Computed values

Formula; Symmetry; Theory; Result
Li2CdI4; P-42m; r²SCAN+D3(BJ)-ATM; "volume of the conventional unit cell 252.0 Å³; number of formula units Z 1"
Co20TaSe42; R-3; r²SCAN+rVV10; conventional cell volume (hexagonal axes, Z = 3) 3421 Å³
Na₂Zn₂AsP; P4̄m2, #115; GGA-PBEsol; "volume of the unit cell 115.7 Å³; number of atoms in the cell 6"
Mn₄Co₄SiGe₃; Pm, #6; r²SCAN; "unit-cell volume 153.0 Å³; number of formula units Z 1; volume per atom 12.75 Å³"
CaPb₂Te₃; Immm, #71; r²SCAN; "cell volume V 411.6 Å³; number of formula units Z 2"
YHSe₂; P2₁/m, #11; r²SCAN+D3(BJ); "cell volume V 192.1 Å³; number of atoms in the cell 8"
CaZnGa₃; I4̄m2, #119; HSE; "cell volume V 195.6 Å³; number of atoms in the cell 10; volume per atom 19.56 Å³"
HP3-silicon(IV) sulfide; -; PET-OMAD-S (machine-learned potential); "volume of the conventional unit cell 261.2 Å³; number of atoms in the cell 12"
Tl₂ZnF₄; I4/mmm, #139; HSE; unit cell volume (14 atoms) 245.1 Å³
WOF4; C2/c; rVV10; "conventional cell volume 1425 Å³; number of atoms in the cell 96; volume per atom 14.85 Å³"
Cs₂KLaF₆; Fm3̄m, #225; GGA-PBE; "volume of the conventional unit cell 962.0 Å³; number of formula units Z 4"
Pt7Pd2; P-62m; GGA-PBEsol; unit cell volume (9 atoms) 135.6 Å³
Ga₂AlP₃; P3m1, #156; r²SCAN; "unit cell volume 122.2 Å³; number of atoms in the cell 6"
SrNiPd4Sb3; Cmcm; r²SCAN; unit cell volume (Z = 4) 738.7 Å³
Ga₄As₃Sb; Amm2, #38; PET-MAD-S 1.6 (machine-learned potential); "cell volume V 389.1 Å³; number of formula units Z 2"
CoPtCu₂; I4̄m2, #119; r²SCAN; "volume of the unit cell (Z = 2) 100.1 Å³; volume per atom 12.51 Å³"